DFT results

| Compound | Symmetry | Functional | Unit cell volume [Å³] | Number of formula units Z | Volume per atom [Å³] |
|---|---|---|---|---|---|
| monoclinic PNH2F2 | P2_1/c, monoclinic | r2SCAN+rVV10 | 270.2 | 4 | 11.26 |